Y5AgSe8 [F-43m] by r2SCAN+rVV10 -> nearest neighbours (Ag–Se) 2.67 Å, nearest neighbours (Y–Se) 2.72 Å
Fe2Sb3 [R-3c], +0.75% biaxial strain in the (0001) plane by rVV10 (remark: doubtful) -> orbital moment of the most magnetic element 0.050 μB, energy relative to the unstrained cell 0.987 meV/atom, mean in-plane stress, positive in tension 0.962 GPa
zinc-blende gallium mononitride [F-43m], Ga antisite on the N site, under the most favorable growth conditions for the defect by r2SCAN with HSE06 band edges (remark: further charges may be stable) -> formation energy with Fermi level in mid gap 5.83 eV
Fd-3m Si(100) on Pnma Sr2Sn(001) by r2SCAN+rVV10 -> work of separation 1.59 J/m², shortest distance across 2.66 Å, interface dipole 2.24 eV
BaCu3V2O8(OH)2 [P-1] by r2SCAN+U -> Curie Weiss temperature -15 K
ZnAlBS4 [I-4], p-type transport by r2SCAN+SOC -> Seebeck coefficient at 300 K (doping 1e+18 per cm³) 671 μV/K, Seebeck coefficient at 300 K (doping 1e+19 per cm³) 474 μV/K, Seebeck coefficient at 300 K (doping 1e+20 per cm³) 281 μV/K, Seebeck coefficient at 300 K (doping 1e+21 per cm³) 125 μV/K
Mn4RhS8 [C2/m], T = 600 K by DFT-r2SCAN -> median free path (heat carriers) 17 nm, median speed (heat carriers) 2.8 km/s, median lifetime (heat carriers) 5.9 ps
rhombohedral tetraboron carbide, interstitial H atom by r2SCAN with HSE06 band edges -> transition level above valence band (+1/0) 2.36 eV, transition level below conduction band (+1/0) 0.17 eV
TiW3(110) surface [Fm-3m], 11.1 Å thick by DFT-PBEsol -> surface energy 3.11 J/m2
Y3HfZr2N6 [C2/m] by DFT-r2SCAN -> volume 13.1 Å³/atom
LiBaYO3 [Cmcm] by DFT-r2SCAN -> electron mass (along a) 0.34 m_e, electron mass (along b) 0.79 m_e, electron mass (along c) 1.1 m_e
Ho2NBrCl2 [C2/m] by r2SCAN+rVV10 -> hole mass (along b) 0.87 m_e